Simulation summary

crystal	symmetry	case	method	remark	result
NpBr4Cl2	P-1	-	r2SCAN+rVV10	-	energy of formation -1.3 eV/atom
Sc7SiS5	Cmcm, orthorhombic	-	DFT-r2SCAN	-	states at the Fermi level 0.63 per eV per atom
PrZn2Al2	I4/mmm	-	DFT-r2SCAN	-	electron phonon coupling lambda 0.27; three lowest branches share of lambda 31 %; superconducting temperature without 4f moments 0.00 K; superconducting temperature anisotropic without 4f moments 0.00 K; Sommerfeld coefficient with phonon enhancement 4.3 mJ/(K² mol of formula units); states of both spins at Fermi level 0.28 per eV per atom
NaTl3Np2Te6	C2/m, monoclinic	-	r2SCAN+rVV10	-	mean electron mass 7.40 m_e
(HCl)(Cl2)	P-1, triclinic	-	r2SCAN+rVV10	-	electron density of states mass 4.1 m_e; effective density of conduction states at 300 K 2.1e+20 per cm³; distance to the next conduction band 0.01 eV; hole mass 3.2 m_e; hole density of states mass 7.9 m_e; effective density of valence states at 300 K 5.5e+20 per cm³
Sr2CaMg3	P4/mmm	-	DFT-PBEsol	-	density of states within about 0.2 eV of the Fermi level 0.869 states/eV per atom; Drude plasma energy (mean over directions) 4.398 eV; Drude plasma energy (in the basal plane) 4.456 eV; Drude plasma energy (along c) 4.282 eV; resistivity times mean free path, ρλ (mean over directions) 14.56 10⁻¹⁶ Ω m²; resistivity times mean free path, ρλ (in the basal plane) 14.35 10⁻¹⁶ Ω m²
CsMgMnBi2	P4_2/mmc, tetragonal	-	DFT-r2SCAN	-	energy of formation -0.4 eV/atom
Tl2ScTiTe4	P2/m, monoclinic	-	DFT-r2SCAN	-	volume 31 Å³/atom
CePt2	Fd-3m, cubic	-	DFT-r2SCAN	-	electrons per atom (filled shells, Ce 5d) 2.2; band centre from the Fermi level (filled shells, Ce 5d) -3.27 eV; electrons per atom (filled shells, Ce 4f) 1.2; band centre from the Fermi level (filled shells, Ce 4f) -0.49 eV; electrons per atom (filled shells, Pt 5d) 8.9; band centre from the Fermi level (filled shells, Pt 5d) -3.68 eV
Pt2ZnAl2(10-10) surface	P-3m1, trigonal	Zn-terminated, with PtAl beneath	DFT-r2SCAN	-	work function 4.0 eV
Sr3P2	I-42d, tetragonal	at T = 300 K	r2SCAN+rVV10	-	lattice thermal conductivity within one 100 nm grain (a) 1.0 W/(m K); lattice thermal conductivity within one 100 nm grain (b) 1.0 W/(m K); lattice thermal conductivity within one 100 nm grain (c) 0.99 W/(m K)
Cd3Se2S(010) surface	Cc, monoclinic	Cd2Se2-terminated, with Cd2SeS beneath, from the bulk band edges	r2SCAN+rVV10	-	surface ionization energy 6.1 eV
VWCr3	Cmcm, orthorhombic	-	DFT-r2SCAN	-	states at the Fermi level 0.39 per eV per atom
Ba2Ag3Ge	Pmm2, orthorhombic	-	DFT-r2SCAN	-	unscreened plasma energy of free electrons 2.84 eV; least unscreened plasma energy over polarisations 2.31 eV; lowest plasmon 7.96 eV; plasmonic quality −ε1/ε2 at 633 nm 0.26; sunlight absorbed by an opaque piece 48 %; daylight through a 10 nm film 37 %
amorphous Si63Ca37 oxide	-	-	r2SCAN+rVV10	a learned potential made the glass	density 2.70 g/cm³
YHfIr	Pnma, orthorhombic	-	DFT-r2SCAN	-	energy of formation -0.9 eV/atom